First-principles data

[r2SCAN+rVV10] MgCdZn8Se10 [Pm]: cell volume V = 467.1 Å³, number of formula units Z = 1
[SevenNet-0 (machine-learned potential)] monoclinic GaFe2Sb [P2_1]: cell volume V (8 atoms) = 116.2 Å³